- ZnFe2V3O11 in P-1: HSE06, on the structure from r2SCAN+U, of the electrons alone, at long wavelengths refractive index from the HSE06 hybrid functional 2.209, HSE06 birefringence 0.108